At the r²SCAN+rVV10 level, triclinic K₈Sr₈PbSn₇HCl₃₈F [P1, triclinic] shows a cell volume V of 1683 Å³, a number of atoms in the cell of 64 and a volume per atom of 26.30 Å³.
At the DFT (r2SCAN) level, PbBiO(AsO4) [C2/m] shows a cell volume V of 481.9 Å³, a number of formula units Z of 4 and a volume per atom of 15.06 Å³.
At the DFT (r2SCAN) level, tetragonal YScCu₂ intermetallic [P4/mmm, tetragonal] shows a cell volume V (Z = 1) of 75.49 Å³ and a volume per atom of 18.87 Å³.
At the DFT-PBEsol level, monoclinic Rb₂TiBr₄I₂ [C2/m, monoclinic] shows a cell volume V of 616.8 Å³ and a number of formula units Z of 2.
At the DFT (r2SCAN) level, tetragonal Pt₄CuZn intermetallic [P4/mmm, tetragonal] shows a cell volume V of 85.80 Å³, a number of formula units Z of 1 and a volume per atom of 14.30 Å³.
According to r²SCAN+rVV10, monoclinic Al₂Si₂TeS [P2/m, monoclinic] has a cell volume V of 292.8 Å³ and a number of formula units Z of 2.
At the SevenNet-0 (machine-learned potential) level, TbCuGe [P63mc] shows a cell volume V of 115.2 Å³ and a number of formula units Z of 2.
At the LAK level, monoclinic BaPbTiSnO₆ [Pm, monoclinic] shows a cell volume V of 137.5 Å³ and a number of formula units Z of 1.
At the DFT (LDA) level, tetragonal In₃PSb₂ [I4/mmm, tetragonal] shows a cell volume V of 296.9 Å³ and a number of formula units Z of 2.
According to r²SCAN+rVV10, orthorhombic YFeO3 [Pnma] has a cell volume V of 222.4 Å³ and a number of atoms in the cell of 20.
According to r²SCAN+rVV10, rhombohedral RbKCeTeO₆ [R3, rhombohedral] has a cell volume V (hexagonal axes, Z = 3) of 519.9 Å³.
According to DFT (r2SCAN), tetragonal LiSb₄F₁₃ [I-4, tetragonal] has a cell volume V of 528.5 Å³ and a number of atoms in the cell of 36.